Computed values

Calculations on RaLaCuO₂(BO₃) (P4bm, No. 100) with r2SCAN+U yield an antiferromagnetic ordering temperature of 160 K, a magnetic transition temperature from mean-field theory (MFT) of 572 K, a θ_CW of -787 K, a magnon bandwidth of 502 meV and a max. magnon speed of 130 km/s.
Calculations on Li₂NiO₂ (R3̄m, No. 166) with PBEsol+DMFT yield a maximum long-time d-shell magnetic moment in the paramagnetic phase of 1.879 Bohr magnetons and a largest instantaneous d-shell magnetic moment of 1.910 Bohr magnetons.